DFT results

r2SCAN gives Pu2C3 (space group I-43d) a net moment of 0.00 μB per atom.
r2SCAN predicts that UNi4In (space group F-43m) has a net moment of 0.07 μB per atom.
r²SCAN+rVV10 predicts that Cs3Na2CeBr9 (space group P-3m1) has a net moment of 0.00 μB per atom.
r2SCAN gives CsPuSnF6 (space group P1) a net moment of 0.56 μB per atom.
r2SCAN gives trimanganese silicide (Mn3Si) (space group I4/mmm) a net moment of 0.27 μB per atom.
r²SCAN+rVV10 predicts that Ga2BiSb (space group I-42d) has a net moment of 0.00 μB per atom.
r²SCAN+U gives SrV2O(PO4)2 (space group Pnma) (remark: the magnetic order is undecided) a net moment of 0.29 μB per atom.
r²SCAN+rVV10 predicts that iridium pentafluoride (IrF5) (space group C2/c) has a net moment of 0.00 μB per atom.
r²SCAN+rVV10 predicts that SrGa2Ge2O8 (space group P21/c) has a net moment of 0.00 μB per atom.
r2SCAN gives La5Co (space group C2/m) a net moment of 0.00 μB per atom.
r2SCAN predicts that CaAg2S2 (space group P-3m1) has a net moment of 0.00 μB per atom.
r2SCAN gives Zr4FePd (space group P4/mmm) a net moment of 0.20 μB per atom.
In experiments on CrAs (zincblende, F-43m), the saturation moment per atom is 1.5 μB (film, 300 K, epitaxial on GaAs(001), field in plane, SQUID magnetometry). r²SCAN+D3 gives MnP-type chromium arsenide (remark: in its own antiferromagnetic order) a net moment of 0.00 μB per atom.
r²SCAN+rVV10 predicts that Na3La4AgTe8 (space group R3m) has a net moment of 0.00 μB per atom.
r2SCAN predicts that Sr3Zn8 (space group Immm) has a net moment of 0.00 μB per atom.
HSE06 gives CaCrMnP2 (space group I-4m2) (remark: doubtful: it relaxed to a cell whose proportions differ from the given one's by over 8%) a net moment of 1.25 μB per atom.
r2SCAN gives Ga2C (space group P2/m) a net moment of 0.00 μB per atom.
PBEsol predicts that Ca2FeO3 (space group P-3m1) has a net moment of 0.67 μB per atom.
r²SCAN+U predicts that NaFe3Pt2O9 (space group R-3c) (remark: the magnetic order is undecided) has a net moment of 0.33 μB per atom.
r2SCAN gives 1T-PdSe2 (space group P-3m1) a net moment of 0.00 μB per atom.
r2SCAN gives Ca3LaZn4 (space group P4/mmm) a net moment of 0.03 μB per atom.
r²SCAN+U gives Mg8Ni5O14 (space group P-1) a net moment of 0.00 μB per atom.
r²SCAN+rVV10 predicts that PdPaI6 (space group C2/m) has a net moment of 0.00 μB per atom.
LDA gives Pt2Ni (space group I4/mmm) a net moment of 0.26 μB per atom.
r2SCAN predicts that Bi4Ta3O14 (space group C2/c) has a net moment of 0.05 μB per atom.
r2SCAN gives ScFe5Al7 (space group Imm2) a net moment of 0.78 μB per atom.
r²SCAN+U gives magnesium cobalt pyrophosphate (MgCoP2O7) (space group C2) a net moment of 0.00 μB per atom.
r2SCAN predicts that Sr2RuO6I (space group P4/nmm) (remark: the magnetic order is undecided) has a net moment of 0.10 μB per atom.
r2SCAN gives T2-V5SiB2 a net moment of 0.00 μB per atom.
HSE06 gives the (10-10) surface of Mg2Eu (space group P63/mmc) (16.2 Å film) a net moment of 2.53 μB per atom.
r²SCAN+D4 gives Ca3Cr2Si3O12 (space group Ia-3d) (remark: in its own antiferromagnetic order) a net moment of 0.00 μB per atom.
r2SCAN predicts that Fe4RhPt (space group Cmmm) has a net moment of 2.26 μB per atom.